Simulation summary

With LDA, we obtain for Hf$_{2}$ReMn$_{3}$ intermetallic in R$\bar{3}$m, No. 166 (remark: another spin order may be lower) a total spin moment per formula unit of 2.59 μB.